Calculations on Nb$_4$CrRu$_3$ (P4/mmm) with r²SCAN yield a Bader partial charge averaged over Nb sites of 0.95 e, a Bader partial charge averaged over Cr sites of -0.28 e and a Bader partial charge averaged over Ru sites of -1.17 e.

With r2SCAN+rVV10, we obtain for NbSe$_2$Br$_2$ (C2/m) a valence-band density-of-states effective mass of 3.4 m_0, an effective density of states in the valence band at 300 K of 1.6e+20 cm⁻³ and an energy offset between the first and second valence bands of 0.79 eV.

Calculations on NaMgAuF$_6$ (P312) with TASK (remark: doubtful: a missing or small moment may come from starting with too little spin, or none) yield an average DOS within approximately ±0.2 eV of the Fermi level of 1.166 states/eV per atom.

Calculations on Ba$_2$CoRuO$_6$ (I4/mmm) with r2SCAN+U yield a zz component of the Ba electric-field-gradient tensor in its principal axis system of 2.26 ×10²¹ V/m², an electric field gradient asymmetry η at the barium nucleus of 0.23, an abs(C$_Q$) for Ba of 12.9 MHz, a frequency of the uppermost Ba NQR line of 6.50 MHz, a zz component of the Co electric-field-gradient tensor in its principal axis system of -7.88 ×10²¹ V/m² and an electric field gradient asymmetry η at the cobalt nucleus of 0.79.

With r2SCAN + SOC, we obtain for holes in KC3O5N4H (P-1) (remark: The holes are so heavy that they may hop rather than move in bands, which the calculation assumes) a peak τ-scaled power factor σS²/τ at 300 K of 1.4 ×10¹⁰ W/(m K² s), a peak τ-scaled power factor σS²/τ at 600 K of 1.5 ×10¹⁰ W/(m K² s) and a peak τ-scaled power factor σS²/τ at 900 K of 1.3 ×10¹⁰ W/(m K² s).

Calculations on Tl$_8$SI$_3$Cl$_3$ (R$\bar{3}$m) with r2SCAN+rVV10 yield a computed energy band gap of 1.66 eV.

With r²SCAN, we obtain for YTeF (Pnma) (lattice fixed to that of YSeF) a static dielectric constant κ of 12.9.

Calculations on TiNi$_6$Zn$_5$ (P2/m) with r²SCAN yield a number of electrons in occupied 3d states per Ti atom of 3.1, a titanium 3d band centre (filled states only, Fermi level at zero) of -2.56 eV, a number of electrons in occupied 3d states per Ni atom of 9.0, a nickel 3d band centre (filled states only, Fermi level at zero) of -2.03 eV, a number of electrons in occupied 3d states per Zn atom of 10 and a zinc 3d band centre (filled states only, Fermi level at zero) of -7.49 eV.

With r²SCAN, we obtain for Cu$_3$Au$_4$Al$_2$ (C2/m) a small-sphere absorption in water over the 400–700 nm range of 22 μm²/μm³ and a small-sphere absorption in water over the 700–1350 nm range of 2.2 μm²/μm³.

With r²SCAN, we obtain for the (20$\bar{1}$) surface plane of Sr$_2$Rh$_2$Si (C2/c) a vacuum work function of 2.85 eV.

With r²SCAN, we obtain for V$_2$Co$_3$Zn (P4/mmm) a d ln M/d ln V of 1.07 and a modulus of hydrostatic compression of 189 GPa.

Calculations on KScVCl6 (P-31c) with r2SCAN+U+rVV10 yield a computed energy band gap of 2.25 eV.

With r2SCAN+rVV10, we obtain for amorphous Zn$_{0.46}$In$_{0.31}$Zr$_{0.23}$O$_{1.385}$ (remark: a learned potential made the glass) a high-frequency relative permittivity (ε$_∞$) of 4.43 and a total static dielectric constant of 18.2.

Calculations on Ca3Au2Al4 (C2/m) with r²SCAN yield a resistivity–mean free path product along the worst axis of 30.1 ×10⁻¹⁶ Ω m².

Calculations on La$_2$Rh$_4$GaSb$_3$ (P$\bar{4}$m2) with r²SCAN (remark: metallic, and in good metals electrons carry most of the heat) yield a bulk-to-shear modulus ratio of 3.41, a longitudinal acoustic velocity of 4.42 km s⁻¹, a speed of sound (transverse waves) of 2.03 km s⁻¹, a mean acoustic wave velocity of 2.29 km s⁻¹, a Debye temp. of 247 K and an amorphous limit of the lattice thermal conductivity of 0.62 W m⁻¹ K⁻¹.

Calculations on Hf$_2$ON$_2$ (P1) with r²SCAN yield a formation energy per atom of -2.46 eV/atom.

Calculations on In4Ga2AlP7 (R3m) with WC yield a computed direct band gap of 0.751 eV.

Calculations on WMo$_3$Se$_4$S$_4$ (P3m1) with r2SCAN + SOC (remark: The undoped crystal's own electrons and holes change the coefficient by 10 μV/K or more up to 10¹⁸ per cm³ at 600 K and up to 10¹⁹ at 900 K, and the second set's often at heavier doping and lower temperature too. Those values hang on the gap, and on giving electrons and holes the same relaxation time. r2SCAN usually makes a gap too narrow. HSE06 gives these bands a gap of 0.90 eV) yield a σ/τ at zero doping and T = 300 K of 1.8e-05 ×10¹⁸ per Ω m s, a σ/τ at zero doping and T = 600 K of 0.014 ×10¹⁸ per Ω m s and a σ/τ at zero doping and T = 900 K of 0.16 ×10¹⁸ per Ω m s.

Calculations on SrFeGe$_2$ (P2$_1$/m) with r²SCAN yield a stiffness matrix element C$_{46}$ of 0.9 GPa.

Calculations on Al$_2$PAs (P3m1) (P = 1 GPa) with LDA yield a computed direct band gap of 1.873 eV.

With HSE06, we obtain for Ba4Cr2US9 (P321) a computed direct gap E$_g$^dir of 2.16 eV.

Calculations on Sr$_3$Ge$_2$ (P4/mbm) with r²SCAN yield an E_above_hull of 90 meV per atom, an atomisation energy per atom of 3.22 eV/atom and a mass per unit volume of 4.20 g/cm3.

Calculations on orthorhombic Cr$_2$B with r²SCAN yield a magnetic moment per atom of 0.00 Bohr magnetons per atom.

Calculations on Rb$_2$PbThSe$_4$ (P2/m) with r2SCAN+rVV10 yield a bulk modulus B$_0$ of 36 GPa.

Calculations on NaTlO$_2$ (R3m) with PET-OMAD-S (machine-learned potential) yield a lowest zone-center optical phonon frequency (negative if imaginary) of 96.39 cm⁻¹.

With r2SCAN+rVV10, we obtain for K$_2$AgAsBr$_6$ (R$\bar{3}$) a computed direct gap E$_g$^dir of 2.30 eV.

With HSE06, we obtain for Li4Yb(BO3)2 (Pnnm) a computed direct gap E$_g$^dir of 1.91 eV, a computed band gap including spin-orbit coupling of 1.31 eV and a computed minimum vertical band gap in the presence of SOC of 1.31 eV.

With PBEsol, we obtain for Ga4Al3As7 (R3) (at 2 GPa) a volume of 22.2 Å3/atom.

With r²SCAN, we obtain for CaLa$_2$PdPt$_2$Sn$_3$ (Amm2) a shortest Pd–Sn bond length of 2.81 Å, a shortest Pt–Sn bond length of 2.88 Å, a shortest La–Pt bond length of 3.06 Å and a shortest Ca–Pd bond length of 3.11 Å.

With r2SCAN+U, we obtain for Ca$_2$SnVO$_6$ (P2$_1$/c) an E_above_hull of 28 meV per atom, a mass per unit volume of 4.95 g/cm3 and an E$_{form}$ (SOC) of -2.737 eV/atom.

Calculations on AlCr$_4$Se$_8$ (F$\bar{4}$3m) with r²SCAN yield a d ln M/d ln V of 0.55 and a modulus of hydrostatic compression of 57.6 GPa.

Calculations on amorphous B38C31N20H11 at 3.148 g/cm³ with r2SCAN+rVV10 (remark: a learned potential made the glass; the glass is under strong stress) yield a high-frequency relative permittivity (ε$_∞$) of 8.08 and a total static dielectric constant of 12.4.